crystal & symmetry & method & result \\
\hline
BaCa2O3 & Immm, #71 & MS1 & unit cell volume (Z = 2) 208.0 Å³ \\
K4P3Br3 & Cm & DFT-PBE & unit cell volume 847.5 Å³; number of atoms in the cell 20 \\